With r²SCAN+rVV10, we obtain for Cs2CaSnCl6 (Fm-3m) a unit cell volume (Z = 4) of 1302 Å³ and a volume per atom of 32.56 Å³.
With r2SCAN, we obtain for Sc3Pd2Al9 (Immm, no. 71) a volume of the unit cell of 481.0 Å³ and a number of atoms in the cell of 28.
Calculations on Si4GeC3 (P-43m) with PBEsol yield a volume of the unit cell of 101.6 Å³ and a number of atoms in the cell of 8.
Calculations on Cd2MgZn3S2Se4 (P1, no. 1) with r2SCAN yield a unit cell volume of 289.0 Å³, a number of atoms in the cell of 12 and a volume per atom of 24.08 Å³.
With r2SCAN, we obtain for KB2AsO6 (Cc, no. 9) a conventional cell volume (40 atoms) of 433.2 Å³ and a volume per atom of 10.83 Å³.
With r²SCAN+rVV10, we obtain for defect stannite cadmium indium telluride a conventional cell volume of 491.7 Å³ and a number of formula units Z of 2.
With r²SCAN+D3(BJ), we obtain for CrO3 (chromium trioxide) (Ama2, no. 40) a conventional cell volume (Z = 4) of 222.8 Å³ and a volume per atom of 13.92 Å³.
Calculations on Li3AlGa2O6 (C2/m, no. 12) with PBEsol yield a unit cell volume of 206.0 Å³ and a number of formula units Z of 2.
Calculations on SrMgAu2Si2 (P-3m1, no. 164) with PBEsol yield a volume of the conventional unit cell (Z = 1) of 119.0 Å³ and a volume per atom of 19.83 Å³.
With r2SCAN, we obtain for RhPd4Zn5 (P4/mmm, no. 123) a unit cell volume (10 atoms) of 137.7 Å³ and a volume per atom of 13.77 Å³.
Calculations on rock-salt CaTe (Fm-3m) with vdW-DF-cx yield a volume of the unit cell (Z = 4) of 253.9 Å³ and a volume per atom of 31.74 Å³.
Calculations on HfNiAgAl (F-43m, no. 216) with r2SCAN yield a cell volume (Z = 4) of 248.9 Å³.
Calculations on Fe2Pt3Pd7 (C2/m, no. 12) with r2SCAN yield a cell volume V of 351.5 Å³, a number of atoms in the cell of 24 and a volume per atom of 14.65 Å³.
With r2SCAN, we obtain for ThNi2 (P6/mmm, no. 191) a cell volume V (3 atoms) of 54.33 Å³.
With r2SCAN, we obtain for Sc2Rh3Zn (P-3m1, no. 164) a unit cell volume (6 atoms) of 91.80 Å³ and a volume per atom of 15.30 Å³.
Calculations on MoSi2-type Zr2Pd (I4/mmm) with r2SCAN yield a unit-cell volume of 120.1 Å³, a number of formula units Z of 2 and a volume per atom of 20.02 Å³.
Calculations on In2Bi (P6_3/mmc, no. 194) with TM yield a unit cell volume (Z = 2) of 163.8 Å³.
Calculations on InGa3Al3P7 (R3m) with HSE03+SOC yield a cell volume V (hexagonal axes) of 891.5 Å³ and a number of atoms in the cell of 42.
With r2SCAN, we obtain for Lu4Ni3O9 (C2/m, no. 12) a unit cell volume of 364.5 Å³ and a number of atoms in the cell of 32.
Calculations on CsGaSe2 (C2/c, no. 15) with HSE06 yield a unit cell volume (16 atoms) of 576.5 Å³.
Calculations on Y3Sc4GaN8 (Pmmm, no. 47) with PET-OMat-S (machine-learned potential) yield a cell volume of 201.8 Å³ and a number of atoms in the cell of 16.
With r2SCAN, we obtain for In6P2As3Sb (Cm, no. 8) a unit-cell volume of 685.5 Å³, a number of formula units Z of 2 and a volume per atom of 28.56 Å³.
With PBE, we obtain for Cs2Ba3(P2O7)2 (P2_12_12_1, no. 19) a volume of the conventional unit cell of 1698 Å³ and a number of atoms in the cell of 92.
With r2SCAN, we obtain for Zr5Si2As (I4/mcm, no. 140) a unit-cell volume (32 atoms) of 612.2 Å³.
With PBEsol, we obtain for Ba2Co2SiGe (Imma, no. 74) a volume of the conventional unit cell of 607.5 Å³, a number of formula units Z of 4 and a volume per atom of 25.31 Å³.
With r2SCAN, we obtain for TiNbGe2Si2 (F222, no. 22) a unit-cell volume (Z = 4) of 362.9 Å³.
With r2SCAN, we obtain for TiTa5C3 (C2/m, no. 12) a unit cell volume (Z = 4) of 498.2 Å³.
With r2SCAN, we obtain for cubic ruthenium diselenide a unit cell volume (Z = 4) of 213.5 Å³.
Calculations on Zr8N3O2 (C2/m, no. 12) with SevenNet-l3i5 (machine-learned potential) yield a conventional cell volume (Z = 2) of 381.2 Å³.
With HSE06, we obtain for BaSrTi2O6 (BST50) (Pmm2, no. 25) a conventional cell volume (10 atoms) of 123.8 Å³.
Calculations on Ba4SrPbN2Bi2 (Cmmm, no. 65) with PBEsol yield a volume of the unit cell of 614.1 Å³, a number of formula units Z of 2 and a volume per atom of 30.71 Å³.
Calculations on Li4RhSiO6 (C2, no. 5) with r2SCAN yield a volume of the unit cell of 199.0 Å³, a number of atoms in the cell of 24 and a volume per atom of 8.290 Å³.